Simulation summary

Within rMS-RPBEl, AgInTe2 (I-42d) is found to have a unit cell volume of 549.1 Å³ and a number of atoms in the cell of 16. Within HISS, Sc2PBi (P63/mmc) is found to have a unit cell volume (8 atoms) of 180.2 Å³. Pt2Cu3 (R-3m) was studied in DFT-HSE06, where its unit cell volume (hexagonal axes, 15 atoms) equals 202.2 Å³. SrY2F8 (P4/mmm) was studied in DFT-r2SCAN, where its unit cell volume (Z = 1) equals 169.7 Å³. Within DFT-r2SCAN, PdPt2Zn2O8 (C2) is found to have a cell volume V of 299.9 Å³ and a number of atoms in the cell of 26. CoAl2 (Fm-3m) was studied in DFT-HSE06, where its cell volume V (Z = 4) equals 174.4 Å³. La2BiS5 (I4/mmm) was studied in r2SCAN+rVV10, where its cell volume V (16 atoms) equals 386.7 Å³. Th2NiP2 (P63/mmc) was studied in DFT-r2SCAN, where its unit cell volume (Z = 2) equals 208.8 Å³ and its volume per atom equals 20.88 Å³. Within PET-OMat-S (machine-learned potential), Gd2GeSi (Amm2) is found to have a cell volume of 185.3 Å³ and a number of formula units Z of 2. Within r2SCAN+U, NiCrIO6 (P42nm) is found to have a unit cell volume of 189.4 Å³ and a number of formula units Z of 2. Within DFT-r2SCAN, ZrTi3Au4 (P4mm) is found to have a volume of the conventional unit cell of 141.1 Å³, a number of atoms in the cell of 8 and a volume per atom of 17.64 Å³. Within DFT-r2SCAN, Co3Ni2Al5 (P4/mmm) is found to have a volume of the conventional unit cell (10 atoms) of 114.5 Å³. Within DFT-PBE, Ta3Ge2Si4 (C222) is found to have a unit cell volume (18 atoms) of 274.3 Å³. HgMg2SeTe2 (Imm2) was studied in PET-MAD-S 1.6+D3(BJ) (machine-learned potential), where its cell volume equals 377.3 Å³ and its number of atoms in the cell equals 12. Within DFT-PBEsol, Cd2P3I (C2/c) is found to have a unit cell volume (24 atoms) of 560.5 Å³. Within vdW-DF2, Cd3MgS2Se2 (C2/m) is found to have a unit-cell volume of 376.3 Å³ and a number of formula units Z of 2. Within rVV10, CuSO4 (P21/m) (remark: not the ground state) is found to have a unit-cell volume of 154.1 Å³ and a number of formula units Z of 2. Ag3NbSe3S (R3m) was studied in r2SCAN+rVV10, where its volume of the unit cell (hexagonal axes, 24 atoms) equals 676.6 Å³ and its volume per atom equals 28.19 Å³. AgInGe2O6 (C2/c) was studied in DFT-r2SCAN, where its volume of the conventional unit cell (40 atoms) equals 521.6 Å³. C28H14S2 (P-1) was studied in HSE06+D3, where its cell volume equals 923.3 Å³ and its number of formula units Z equals 2. Within PBE+D3(BJ), LaSbN2I2 (Pmm2) is found to have a unit cell volume of 159.8 Å³ and a number of formula units Z of 1. NbSi (Pnma) was studied in MACE-MPA-0 (machine-learned potential), where its cell volume (Z = 4) equals 122.1 Å³. NaTlO (P63mc) was studied in PET-OMat-S (machine-learned potential), where its cell volume (6 atoms) equals 127.2 Å³. Pt was studied in DFT-r2SCAN, where its cell volume V equals 61.69 Å³ and its number of atoms in the cell equals 4.